Computed values

Task: estimate the r2SCAN result for NpInY2O8 (space group Cmmm).
Answer: electric field gradient Vzz at Y -6.50 ×10²¹ V/m², EFG asymmetry parameter η at the Y site 0.14, electric field gradient Vzz at In -28.7 ×10²¹ V/m², EFG asymmetry parameter η at the In site 0.41, abs(CQ) for In 535 MHz and frequency of the uppermost In NQR line 88.0 MHz

Q: What does r2SCAN give for AlInY4O (space group Cmcm)?
A: The plasma frequency ωp is 1.40 eV, the rms Fermi velocity ⟨v_F²⟩^(1/2) is 3.00 ×10⁵ m/s, the ρλ is 81.4 ×10⁻¹⁶ Ω m², the smallest principal plasma frequency is 1.27 eV, the highest plasma frequency ωp in any direction is 1.59 eV and the best-axis ρλ is 67.5 ×10⁻¹⁶ Ω m².

Q: What does PBEsol give for Nb3Ti2 (space group I4/mmm)?
A: The mass per unit volume is 7.33 g/cm3, the signed distance to the hull of all other phases (positive above) is 63 meV atom⁻¹ and the N(EF) is 1.91 per eV per atom.

Q: What does r2SCAN give for AgSrGe2 (space group Pnma)?
A: The imaginary part of the dielectric constant due to interband transitions at 3 eV is 16 and the imaginary part of the dielectric constant due to interband transitions at 5 eV is 6.9.

Q: What does r2SCAN give for Ru3Y2Ge (space group R-3m)?
A: The electric field gradient Vzz at Ge is -6.20 ×10²¹ V/m², the EFG asymmetry parameter η at the Ge site is 0.00, the abs(CQ) for Ge is 29.4 MHz and the frequency of the uppermost Ge NQR line is 4.90 MHz.

Task: estimate the r2SCAN result for NbKSe2 (space group P6_3/mmc).
Answer: elastic stiffness constant C33 133.4 GPa, elastic stiffness constant C44 39.30 GPa, Hill-averaged Poisson ratio 0.235, polycrystalline P-wave velocity 4.742 km/s, transverse elastic wave velocity in the polycrystal 2.791 km/s and elastic-constant Debye temperature TD 324.1 K

Task: estimate the r2SCAN result for the interface between Y and BAs(001).
Answer: specific interfacial energy -2.09 J/m²

Q: What does OFR2 give for a substitutional Eu impurity at the Gd site (Eu_Gd) in CuGdO2 (space group P6_3/mmc) (1 out of 8)?
A: The total spin moment ms of the cell is 55 μ_B and the largest local magnetic moment (spin contribution) is 6.631 μ_B.

Task: estimate the r2SCAN result for AlZnPd4Zr2 (space group P-3m1).
Answer: closest Pd–Al contact distance 2.58 Å, closest Pd–Zn contact distance 2.58 Å and closest Zr–Pd contact distance 2.84 Å

Task: estimate the dielectric-dependent PBE0 result for the a-Al0.7Ca0.3O1.35/SiGe3 heterojunction (remark: a learned potential made the glass; this method failed its lab check).
Answer: theoretical energy gap of the insulator 6.869 eV

Q: What does PBEsol give for ThPbTeO6 (space group P2_12_12_1)?
A: The net magnetization is 0.00 μB per atom.

Q: What does r2SCAN+rVV10 shifted to the HSE06 gap give for K3TlBr4 (space group I4/mmm)?
A: The E_onset (direct absorption, α = 1/μm) is 3.99 eV, the theoretical offset of the absorption onset above the band gap is 0.02 eV, the E_onset (direct absorption, α = 10/μm) is 4.22 eV, the direct absorption coefficient at 589 nm is 0.00 per μm and the theoretical maximum power conversion efficiency of a 0.5 μm thick solar cell from direct absorption is 0.0 %.